Calculated properties

PuPtCa$_{2}$O$_{6}$ in No. 12; r2SCAN; electron effective mass: 14.00 m_e
PuRb$_{2}$Br$_{4}$ in No. 12; HSE06; theoretical least direct gap: 0.96 eV